Calculated properties

Crystal & Symmetry & System & Functional & Surface electron affinity χ [eV] \\
\hline
Ca3Ni2O7 (100) & Cmc2_1 & outermost layer O, subsurface Ca, from the bulk band edges & HSE06 & 4.0 \\
SrNb6O16 (010) & Amm2 & outermost layer Nb2O2, subsurface O, from the bulk band edges & r2SCAN & 4.2 \\